DFT results

Compound; Space group; Functional; Result
C8H7EuO9S; P-1, #2; r2SCAN+rVV10; "m* of holes at 6° from the c-axis 10 m₀; hole mass along an axis tilted 26° from [110] 38 m₀"
BaCuLa2O5; I4/mcm, #140; r2SCAN; "mh* (ab plane) 5.2 m₀; hole mass parallel to the c-axis 2.7 m₀"
beta-CeF4K; -; r2SCAN+U; hole effective mass along the b axis 17 m₀
CrLaO6Pt; P-31c, #163; r2SCAN; "mh* (ab plane) 3.7 m₀; hole mass parallel to the c-axis 22 m₀"
Na3AcS3; R-3; r2SCAN+rVV10; "mh* (ab plane) 6.7 m₀; hole mass parallel to the c-axis 1.8 m₀"
GaInO6Te; P-31c, #163; r2SCAN; "mh* (ab plane) 15 m₀; hole mass parallel to the c-axis 3.2 m₀"
Ca2K3O6Sb; C2/m, #12; r2SCAN; "effective mass of holes at 4° to the a-axis 3.1 m₀; hole effective mass along the b axis 3.9 m₀; mh at 4° to the (001) plane normal 11 m₀"
CdGaAlSe3S; P1; r2SCAN+rVV10; "hole mass along an axis tilted 10° from [011] 0.52 m₀; hole mass along an axis tilted 20° from [110] 1.4 m₀; hole mass along an axis tilted 11° from [1−11] 5.5 m₀"
Cl2Ni2O3Te; P21/m, #11; r2SCAN+U+rVV10; "hole mass 5° off the bc-plane normal 1.1 m₀; m* of holes at 5° from the c-axis 3.1 m₀; hole effective mass along the b axis 6.5 m₀"
BaHgO2; P6322, #182; r2SCAN; "mh* (ab plane) 3.9 m₀; hole mass parallel to the c-axis 1.4 m₀"
BiK3S6Y2; C2/m, #12; r2SCAN+rVV10; "hole effective mass along a 1.1 m₀; hole effective mass along the b axis 1.2 m₀; effective mass of holes along c* 26 m₀"
BiLi2O6Pa; R-3, #148; r2SCAN; "mh* (ab plane) 1.5 m₀; hole mass parallel to the c-axis 0.96 m₀"
Al2FK4Nb11O20; I4/mmm, #139; r2SCAN; "mh* (ab plane) 3.9 m₀; hole mass parallel to the c-axis 4.5 m₀"
Bi2Sn2Te5; P-3m1, #164; r2SCAN+rVV10; "mh* (ab plane) 0.24 m₀; hole mass parallel to the c-axis 0.71 m₀"
CuIrS2; C2/m, #12; r2SCAN; "mh at 24° to the (001) plane normal 0.60 m₀; effective hole mass mh parallel to [10−1] 0.92 m₀; hole effective mass along the b axis 2.9 m₀"
Mn(VO)2(PO4)2·4H2O; I4/m, #87; r2SCAN+U; mh* (ab plane) 33 m₀